First-principles data

crystal, symmetry, theory, remark, result
Co3In intermetallic, "Pm-3m, No. 221", r2SCAN, -, net magnetization 1.22 μB/atom
HfZr3V4Ge4, I4mm, AM05, doubtful: it includes the strain energy of another functional's geometry, mixing enthalpy with respect to P4/nmm HfVGe and P4/nmm ZrVGe 0.549 meV/atom
samarium scandium oxide Sm3ScO6, "R-3, No. 148", HSE06, 4f levels left out, calculated minimum direct energy gap 5.99 eV
NiMn intermetallic, "R-3m, No. 166", LDA, -, net magnetization 0.00 μB/atom